DFT results

Task: estimate the r2SCAN result for L12 TiPt3 in Pm-3m (at 12 GPa).
Answer: density of states within about 0.2 eV of the Fermi level 0.346 states/eV per atom and mean Fermi velocity 2.950 10⁵ m/s

Q: What does PBEsol give for tetragonal MnCo4Ni4 in I4/mmm, no. 139?
A: The density of states within about 0.2 eV of the Fermi level is 1.256 states/eV per atom, the spin polarisation near the Fermi level is -49.33 %, the shear modulus (Hill average) is 99.47 GPa, the Young's modulus (Hill average) is 257.4 GPa, the elastic constant C11 is 383.1 GPa and the elastic constant C12 is 71.99 GPa.

Task: estimate the r2SCAN result for the (100) surface of tetragonal CaCo2As2 in P4/nmm, no. 129 (6.1 Å slab).
Answer: density of states within about 0.2 eV of the Fermi level 0.621 states/eV per atom, spin polarisation near the Fermi level -10.40 % and largest spin moment on one atom 1.421 μB

Task: estimate the MS-B86bl result for orthorhombic Cu3Al5 in Pmm2, no. 25.
Answer: density of states within about 0.2 eV of the Fermi level 0.330 states/eV per atom

Task: estimate the PBEsol result for Sn in Pm-3n.
Answer: density of states within about 0.2 eV of the Fermi level 0.585 states/eV per atom

Task: estimate the PBEsol result for orthorhombic tantalum digermanide in Fddd, no. 70.
Answer: density of states within about 0.2 eV of the Fermi level 0.380 states/eV per atom

Q: What does LDA+SOC give for cubic Cd2AuAg in Fm-3m, no. 225?
A: The density of states within about 0.2 eV of the Fermi level is 0.244 states/eV per atom and the mean Fermi velocity is 14.44 10⁵ m/s.

Q: What does optB88-vdW give for the (11-20) surface of YHfN2 in R-3m (6.5 Å film)?
A: The density of states within about 0.2 eV of the Fermi level is 0.529 states/eV per atom.

Q: What does r2SCAN give for Cu7Cd in Fm-3m (at 10 GPa)?
A: The density of states within about 0.2 eV of the Fermi level is 0.287 states/eV per atom.

Task: estimate the PBEsol+SOC result for cubic Cu3Ga in Fm-3m, no. 225.
Answer: density of states within about 0.2 eV of the Fermi level 0.268 states/eV per atom and mean Fermi velocity 11.68 10⁵ m/s

Q: What does HSE06 give for tetragonal Nb3MoRu2 in P4/mmm, no. 123 (+2% biaxial (001) strain at constant perpendicular cell length)?
A: The density of states within about 0.2 eV of the Fermi level is 0.474 states/eV per atom.

Task: estimate the vdW-DF-cx result for a (110) surface slab of MoNi2Zn (roughly 7 angstroms thick).
Answer: density of states within about 0.2 eV of the Fermi level 0.719 states/eV per atom